DFT results

2D heterostructure MoTe2/phosphorene by r²SCAN+rVV10 with HSE06 band edges => electron barrier from phosphorene into MoTe2 0.047 eV
2D heterostructure InOBr/phosphorene by r²SCAN+rVV10 with HSE06 band edges => electron barrier from phosphorene into InOBr -0.458 eV
YOI on MoTe2 by r²SCAN+rVV10 with HSE06 band edges => electron barrier from MoTe2 into YOI 1.24 eV
2D heterostructure InOBr/BiOBr by r²SCAN+rVV10 with HSE06 band edges => electron barrier from BiOBr into InOBr 0.536 eV
2D heterostructure CH/Mo0.25W0.75Te2 by r²SCAN+rVV10 with HSE06 band edges => electron barrier from Mo0.25W0.75Te2 into CH 2.51 eV
2D heterostructure Mo0.75W0.25Te2/MoSe2 by r²SCAN+rVV10 with HSE06 band edges => electron barrier from MoSe2 into Mo0.75W0.25Te2 0.101 eV
2D heterostructure PbI2/CdI2 by r²SCAN+rVV10 with HSE06 band edges => electron barrier from CdI2 into PbI2 -0.699 eV
2D heterostructure ZrSSe/WTeS by r²SCAN+rVV10 with HSE06 band edges => electron barrier from WTeS into ZrSSe -0.541 eV